## Sc3Pd2 (P4/mmm)
r2SCAN results
volume of the conventional unit cell (Z = 2): 193.7 Å³

## LiMoNaO4 (I-4)
r2SCAN results
conventional cell volume (14 atoms): 223.4 Å³

## IrNiPt2Si4 (Pm)
PET-MAD-S 1.6 (machine-learned potential) results
unit cell volume: 113.1 Å³
number of formula units Z: 1

## Ga2InN3 (P3m1)
PBEsol results
volume of the conventional unit cell: 76.23 Å³
number of formula units Z: 1
volume per atom: 12.70 Å³

## NiSe2 (P2/m)
r2SCAN+rVV10 results
unit cell volume (18 atoms): 322.6 Å³

## MnTe4Ti (P-3m1)
BEEF-vdW results
cell volume V: 169.0 Å³
number of atoms in the cell: 6

## AlMgPtRu (F-43m)
r2SCAN results
unit cell volume: 225.8 Å³
number of atoms in the cell: 16

## tetragonal perovskite KNbO3
r2SCANh results
unit cell volume (Z = 1): 64.35 Å³

## trigonal LiNbO3
r2SCAN results
volume of the unit cell (hexagonal axes): 317.3 Å³
number of atoms in the cell: 30

## CPbSeZr (R3m)
rev-vdW-DF2 results
conventional cell volume (hexagonal axes): 279.5 Å³
number of atoms in the cell: 12
volume per atom: 23.29 Å³

## Mg3NiPt2Sn3 (I-4m2)
r2SCAN results
cell volume V: 361.4 Å³
number of atoms in the cell: 18

## lanarkite-type MoO5Pb2
PBEsol results
conventional cell volume: 552.3 Å³
number of atoms in the cell: 32

## K4PbSe2SnTe2 (Pm)
r2SCAN results
cell volume V: 404.6 Å³
number of atoms in the cell: 10

## Mg2GaSi2N5 (P21)
r2SCAN results
volume of the unit cell (20 atoms): 215.4 Å³
volume per atom: 10.77 Å³

## Mg2PN3 (Cc)
r2SCAN results
unit-cell volume: 260.4 Å³
number of atoms in the cell: 24

## F5TiTl (Imma)
r2SCAN results
cell volume V: 453.9 Å³
number of atoms in the cell: 28

## Ca5Co2O24Se8Tl (P2/c)
r2SCAN+U results
volume of the unit cell: 1314 Å³
number of atoms in the cell: 80

## AlB2-type B2Lu
rVV10 results
unit cell volume: 33.81 Å³
number of atoms in the cell: 3

## CuIr2O5 (Pc)
r2SCAN results
volume of the conventional unit cell: 836.0 Å³
number of atoms in the cell: 80
volume per atom: 10.45 Å³

## BiGaO3 (Pnma)
SevenNet-0 (machine-learned potential) results
volume of the conventional unit cell (Z = 4): 241.5 Å³

## Cu3S4Ti (P-43m)
r2SCAN results
cell volume (Z = 1): 147.1 Å³

## AlGaMg3O6 (R3m)
LDA results
cell volume (hexagonal axes): 348.4 Å³
number of atoms in the cell: 33
volume per atom: 10.56 Å³

## HfMg4Se8Ti (P2221)
r2SCAN results
cell volume V: 675.1 Å³
number of formula units Z: 2

## Ge2SiSn (Pmm2)
GFN1-xTB (tight binding) results
unit cell volume: 307.7 Å³
number of formula units Z: 3